Calculated properties

Crystal & Symmetry & Theory & Result \\
\hline
MgAgAs-type ScAuSn & - & r2SCAN & computed least direct gap 1.43 eV \\
LiNdGe & P-62m, No. 189 & r2SCAN & field gradient Vzz (Li) 0.05 ×10²¹ V/m²; field gradient's asymmetry (Li) 0.50; quadrupole coupling size (Li) 0.049 MHz; highest NQR line (Li) 0.026 MHz \\
NH4VP2O7 & P21/c, No. 14 & HSE06 & sizes of the largest moments within atomic spheres (V) 1.54 μB \\
Mg5In3 & Fmmm & r2SCAN & permittivity at 633 nm (ε1) -35; permittivity at 633 nm (ε2) 26 \\
C22H30CdCl2N10O6S2 & P-1, No. 2 & r2SCAN & r2SCAN gap without the coupling 1.98 eV \\
C40 HfSn2 & - & r2SCAN & electron phonon coupling lambda 0.36; three lowest branches share of lambda 19 %; superconducting temperature 0.00 K; superconducting temperature anisotropic 0.00 K; Sommerfeld coefficient with phonon enhancement 3.7 mJ/(K² mol of formula units); states of both spins at Fermi level 0.38 per eV per atom \\
C6H13Cl3CoN2 & P21 & r2SCAN+rVV10 shifted to the HSE06 gap & onset of direct absorption at 1 per μm 4.75 eV; computed onset above band gap 0.05 eV; onset of direct absorption at 10 per μm 6.56 eV; direct absorption at 589 nm 0.00 per μm; efficiency of an ideal solar cell 0.5 μm thick by direct absorption 0.0 % \\
CaAlSiH & P3m1, No. 156 & HSE06+SOC & undoped carriers of each sign (600 K) 9.9e+15 per cm³; undoped carriers of each sign (900 K) 3.3e+17 per cm³ \\
RbNp2F8 & C2/m, No. 12 & r2SCAN+U & volume 15.8 Å³ per atom \\
Ca6AlN5 & P63/mcm, No. 193 & r2SCAN & shear modulus 34.8 GPa; Young's modulus 91.0 GPa; Poisson ratio 0.31; density 2.71 g/cm³; hydrostatic bulk modulus 79.2 GPa; universal anisotropy index 2.1 \\
YAlGe & Cmcm, No. 63 & r2SCAN & electrons per atom (filled shells, Y 4d) 2.2; band centre from the Fermi level (filled shells, Y 4d) -2.36 eV; electrons per atom (filled shells, Al 3p) 2.0; band centre from the Fermi level (filled shells, Al 3p) -3.91 eV; electrons per atom (filled shells, Ge 4s) 1.3; band centre from the Fermi level (filled shells, Ge 4s) -8.77 eV \\
Mg3Cu4Ge2 & P-62m, No. 189 & r2SCAN & quadrupole coupling size (Ge) 11.2 MHz; highest NQR line (Ge) 1.87 MHz \\
YSi3 & Cmcm & r2SCAN & interband ε2 (3 eV) 14; interband ε2 (5 eV) 13 \\
Cs2VCl5Br & I4mm, No. 107 & PBEsol & volume 29.4 Å³ per atom \\
Ba2Ca3Ag2 & C2/m & r2SCAN & states at the Fermi level 0.74 per eV per atom \\
Mg5Tc2 & P63/mmc, No. 194 & r2SCAN & density 3.93 g/cm³; energy above competing phases 257 meV/atom; cohesive energy 2.77 eV/atom; states at Fermi level 0.27 per eV per atom \\